Computed values

Task: estimate the DFT-r2SCAN result for potassium zirconium nitride (KZr5N6) (No. 187).
Answer: net spin moment 0.0 μB/atom

Q: What does r2SCAN+DMFT at 600 K with a fixed double counting give for the Fe-Ni-Pd compound Fe4NiPd3 (No. 139) (double counting: fixed, bands: r2scan, kelvin: 600)?
A: The magnetic-ion PDOS normalized to the total DOS at the poorer DMFT gap edge (0 when the gap is absent or determined by a wide band) is 0.00 % and the mean long-time local moment on iron in dynamical mean-field theory is 2.59 μ_B.

Q: What does r2SCAN+D3(BJ) give for ordered Bi2S1.5Te1.5 (No. 8) (+3% equibiaxial strain in (0001))?
A: The atomic volume is 31 Å³ per atom.

Task: estimate the DFT-r2SCAN result for the V(Be)-V(Be) associate in wurtzite BeO (No. 186) (remark: v_Be–v_Be(+2) can rearrange into a lower defect; v_Be–v_Be can rearrange into a lower defect).
Answer: association energy for (V(Be)-V(Be))^•• from V(Be)^• + V(Be)^• (energy released on pairing) -0.49 eV

Task: estimate the rev-vdW-DF2 result for KCuI2 (I-42d) (remark: doubtful: it relaxed to a cell whose proportions differ from the given one's by over 8%; without LO-TO splitting).
Answer: highest-frequency Γ mode without LO–TO splitting 149 cm⁻¹

Q: What does r2SCAN+rVV10 give for europium tin sulfide (Eu2SnS4) (No. 55) (remark: metallic, and in good metals electrons carry most of the heat)?
A: The B/G is 1.85, the longitudinal wave velocity is 4.47 km/s, the vt is 2.50 km/s, the average sound velocity is 2.78 km/s, the θD is 288 K and the minimum phonon thermal conductivity is 0.64 W m-1 K-1.

Task: estimate the r2SCAN with spin–orbit coupling result for Ge1 O4 Ti1 (No. 14).
Answer: Seebeck coefficient along the most conductive principal axis at 900 K without doping -507 μV/K

Q: What does DFT-r2SCAN give for lanthanum nickel aluminum germanide (La2NiAl4Ge2) (No. 139)?
A: The calculated band gap is 0.0 eV.